Crystal & Space group & Method & Result \\
\hline
RbAuTe & Pmma & r²SCAN+rVV10 & electron density of states mass 0.58 m_e; effective density of conduction states at 300 K 1.1e+19 per cm³; distance to the next conduction band 0.99 eV; hole mass 0.62 m_e; hole density of states mass 0.75 m_e; effective density of valence states at 300 K 1.6e+19 per cm³ \\
In₀.₃₁₂₅Al₀.₃₁₂₅Ga₀.₃₇₅As₀.₃₁₂₅Sb₀.₆₈₇₅/InAlAs (In content 87.5%) heterostructure, (001) orientation, at the in-plane lattice constant of InAs & - & HSE06 + spin-orbit coupling & electron barrier from the first layer into the second -0.631 eV; hole barrier from the first layer into the second 0.400 eV; calculated first layer's gap 0.718 eV; calculated second layer's gap 0.487 eV \\
cubic MoW₇ & No. 229 & DFT-r2SCAN & states at Fermi level with spin-orbit coupling 0.39 per eV per atom \\
hexagonal Sn₃Co₂ & No. 194 & DFT-r2SCAN & log moment slope with log volume 2.30; hydrostatic bulk modulus 94.2 GPa \\